{"compound": "Ca2IrSn8", "space_group": "No. 123", "system": "Mössbauer hyperfine parameters of 193Ir", "method": "r2SCAN", "isomer shift against Ir metal (Ir) [mm/s]": -0.89}
{"compound": "Mg5In2", "space_group": "No. 72", "method": "r2SCAN", "vibrational free energy (50 K) [meV/atom]": 28, "vibrational free energy (100 K) [meV/atom]": 23, "vibrational free energy (200 K) [meV/atom]": 2, "vibrational free energy (298 K) [meV/atom]": -31, "vibrational free energy (600 K) [meV/atom]": -173, "vibrational free energy (1000 K) [meV/atom]": -421}
{"compound": "ordered Ta0.5Nb0.5Te3", "space_group": "No. 38", "method": "r²SCAN+rVV10", "exfoliation energy [meV/Å²]": 28.9}
{"compound": "Cu3O2(AsF6)", "space_group": "No. 12", "method": "r²SCAN+rVV10", "remark": "has imaginary modes; without LO-TO splitting", "highest zone-center phonon frequency [cm⁻¹]": 784}
{"compound": "Na2BCl5", "space_group": "No. 8", "method": "r²SCAN+rVV10", "energy above hull [meV/atom]": 91, "cohesive energy [eV/atom]": 3.46, "density [g/cm³]": 1.87}
{"compound": "HfSe2", "space_group": "No. 166", "method": "r²SCAN+rVV10 and r²SCAN", "strongest infrared line [cm-1]": 101, "strongest infrared line's intensity [km/mol]": 1095, "total infrared intensity [km/mol]": 1131, "highest polar longitudinal frequency [cm-1]": 231}
{"compound": "FeRhPd2Pt2", "space_group": "Pmc21", "method": "r2SCAN", "elastic constant (C44) [GPa]": 64.1, "elastic constant (C55) [GPa]": 119, "elastic constant (C66) [GPa]": 121}
{"compound": "C4H8N2OS", "space_group": "No. 14", "system": "under an applied pressure of 4 GPa", "method": "PET-OMAD-S+D3(BJ) (machine-learned potential)", "remark": "without LO-TO splitting", "highest zone-center phonon frequency [cm⁻¹]": 3322}
{"compound": "Im-3m Ta(100) on P21/c TaON(11-1)", "method": "r²SCAN+rVV10", "remark": "this method failed a lab check: work of separation", "work of separation [J/m²]": 3.37}
{"compound": "amorphous InGaZnO4", "system": "H on O's site, mean over sites, Fermi level at the valence band's top, against H2 molecules and O2 molecules", "method": "r2SCAN", "remark": "the same calculation in HSE06 failed its lab check; a learned potential made the glass; only 1 of 6 sites gave a value", "formation energy (charge -1) [eV]": 6.61}
{"compound": "MgHgSi2P4", "space_group": "I-4", "system": "at 300 K", "method": "r2SCAN", "frequency below which heat is carried (50%) [cm-1]": 31, "frequency below which heat is carried (90%) [cm-1]": 168}
{"compound": "Pd6AuSb", "space_group": "No. 123", "method": "r2SCAN", "interband ε2 (0.5 eV)": 76, "interband ε2 (0.75 eV)": 66, "interband ε2 (1 eV)": 46, "interband ε2 (1.25 eV)": 32, "interband ε2 (1.5 eV)": 26, "interband ε2 (2 eV)": 18}
{"compound": "Sr3GaSn2", "space_group": "Pnma", "method": "r2SCAN", "calculated band gap with spin-orbit coupling [eV]": 0.00}
{"compound": "La5GaTe8", "space_group": "No. 82", "method": "r²SCAN + SOC", "remark": "The undoped crystal's own electrons and holes change the coefficient by 10 μV/K or more up to 10¹⁸ per cm³ at 900 K, and the second set's often at heavier doping and lower temperature too. Those values hang on the gap, and on giving electrons and holes the same relaxation time. r2SCAN usually makes a gap too narrow. HSE06 gives these bands a gap of 1.38 eV", "undoped Seebeck coefficient (a, 600 K) [μV/K]": 150, "undoped Seebeck coefficient (a, 900 K) [μV/K]": 112, "undoped Seebeck coefficient (c, 600 K) [μV/K]": -1021, "undoped Seebeck coefficient (c, 900 K) [μV/K]": -699}
{"compound": "YbNiIn4", "space_group": "No. 63", "method": "r2SCAN", "field gradient Vzz (Ni) [×10²¹ V/m²]": -1.12, "field gradient's asymmetry (Ni)": 0.72, "quadrupole coupling size (Ni) [MHz]": 4.40, "highest NQR line (Ni) [MHz]": 2.38}
{"compound": "Ir8Ge", "space_group": "I4/mmm", "system": "+1% biaxial strain in the (110) plane", "method": "r2SCAN", "lattice constant a [Å]": 8.149, "lattice constant c [Å]": 3.928, "density [g/cm³]": 20.51, "mean distance to the nearest neighbour [Å]": 2.675, "shortest distance from Ge to its first shell of neighbours [Å]": 2.688, "longest distance from Ge to its first shell of neighbours [Å]": 2.816}
{"compound": "TiNb6Rh2", "space_group": "No. 12", "method": "r2SCAN", "absorption of a small sphere in water (400 to 700 nm) [μm²/μm³]": 11, "absorption of a small sphere in water (700 to 1350 nm) [μm²/μm³]": 2.8}
{"compound": "MgZn3Se3Te", "space_group": "P3m1", "system": "-0.5% biaxial strain in the (11-20) plane", "method": "r2SCAN", "volume [Å³ per atom]": 24.9}
{"compound": "Zr3Cu2In", "space_group": "No. 123", "method": "PET-MAD-S 1.6 (machine-learned potential)", "elastic constant C44 [GPa]": 48.90, "highest zone-centre vibration of the computed cell [cm⁻¹]": 188.8, "Poisson's ratio (Hill average)": 0.382, "longitudinal speed of sound in a polycrystal [km/s]": 4.166, "transverse speed of sound in a polycrystal [km/s]": 1.819, "elastic Debye temperature [K]": 230.5}
{"compound": "Ca2AuGe", "space_group": "No. 123", "method": "r2SCAN", "mean Bader charge (Ca) [e]": 1.37, "mean Bader charge (Au) [e]": -1.29, "mean Bader charge (Ge) [e]": -1.46}
{"compound": "Y2MnPt3Al4", "space_group": "No. 115", "method": "r2SCAN", "states at the Fermi level [per eV per atom]": 0.52}
{"compound": "MnRu3Ga2", "space_group": "No. 65", "method": "r2SCAN", "states at the Fermi level per eV per atom of its element (Mn 3d)": 0.26, "states at the Fermi level per eV per atom of its element (Ru 4d)": 0.70, "states at the Fermi level per eV per atom of its element (Ga 4s)": 0.012, "states at the Fermi level per eV per atom of its element (Ga 4p)": 0.10}
{"compound": "CaMoNiP2", "space_group": "I-4m2", "method": "r2SCAN", "quadrupole coupling size (Mo) [MHz]": 1.93, "highest NQR line (Mo) [MHz]": 0.578, "field gradient Vzz (Ni) [×10²¹ V/m²]": 1.93, "field gradient's asymmetry (Ni)": 0.00, "quadrupole coupling size (Ni) [MHz]": 7.56, "highest NQR line (Ni) [MHz]": 3.78}
{"compound": "MgCN2", "space_group": "No. 166", "method": "HSE06", "volume [Å³ per atom]": 10.9}